{"formula": "sodium lithium actinium phosphide (NaLi2AcP2)", "sg": "P-3m1", "xc": "HSE06", "calculated band gap [eV]": 1.46}
{"formula": "monoclinic ZrO2", "sg": "P21/c", "case": "Y–Y defect pair (YZr–YZr)", "xc": "PBE0", "remark": "the host may rearrange around Y_Zr–Y_Zr(+1); the host may rearrange around Y_Zr(+1)", "binding energy (positive if they attract) (Y_Zr(0) + Y_Zr(+1) → Y_Zr–Y_Zr(+1)) [eV]": 1.26}
{"formula": "SrAg5 (11-21) [P6/mmm]/Lu2O3 (100) [Ia-3] stack", "xc": "r2SCAN+rVV10 with HSE06 band edges", "remark": "this method failed a lab check: a barrier's change between two metals on one substrate", "electron barrier [eV]": 2.04, "hole barrier [eV]": 3.68}
{"formula": "vanadium mercury bromide (VHgBr4)", "sg": "C2/m", "xc": "r2SCAN+D3(BJ)", "remark": "not the ground state", "net moment [μB per atom]": 0.50}
{"formula": "titanium tin hydride (Ti3SnH)", "sg": "Pm-3m", "xc": "r2SCAN", "reflectance (450 nm) [%]": 48, "reflectance (550 nm) [%]": 55, "reflectance (633 nm) [%]": 50, "reflectance (650 nm) [%]": 50}
{"formula": "TbFe3(BO3)4", "sg": "P3121", "xc": "r2SCAN+U", "volume [Å³ per atom]": 9.9}
{"formula": "intermetallic La3Rh8In", "sg": "R3m", "xc": "r2SCAN", "calculated band gap [eV]": 0.00}
{"formula": "double perovskite Sr2ZnMoO6", "sg": "I4/m", "case": "Zn-on-Sr antisite (ZnSr)", "xc": "r2SCAN with HSE06 band edges", "zero phonon line (electron capture at charge +3) [eV]": 2.69, "relaxation energy (electron capture at charge +3) [eV]": 1.29, "mean phonon energy (electron capture at charge +3) [meV]": 81, "lower bound on the Huang Rhys factor (electron capture at charge +3)": 16.0, "classical barrier to nonradiative capture (electron capture at charge +3) [eV]": 0.38, "emission peak if radiative (electron capture at charge +3) [eV]": 1.40}
{"formula": "LaRhGa3", "sg": "I4mm", "xc": "PBEsol", "energy of formation [eV per atom]": -0.71}
{"formula": "intermetallic CaLaMg2Sn2", "sg": "P-3m1", "xc": "r2SCAN", "plasma frequency [eV]": 3.27, "rms Fermi velocity [×10⁵ m/s]": 5.68, "resistivity times mean free path [×10⁻¹⁶ Ω m²]": 27.4, "lowest plasma frequency [eV]": 1.47, "highest plasma frequency [eV]": 3.87, "resistivity times mean free path along best axis [×10⁻¹⁶ Ω m²]": 20.1}
{"formula": "europium tin oxide (Eu2Sn2O7)", "sg": "Fd-3m", "xc": "r2SCAN and HSE06", "strongest infrared line [cm-1]": 354, "strongest infrared line's intensity [km/mol]": 4251, "total infrared intensity [km/mol]": 7834, "highest polar longitudinal frequency [cm-1]": 676}
{"formula": "scandium palladium antimonide (ScPdSb)", "sg": "P63mc", "xc": "r2SCAN", "absorption of a small sphere in water (400 to 700 nm) [μm²/μm³]": 10, "absorption of a small sphere in water (700 to 1350 nm) [μm²/μm³]": 3.5}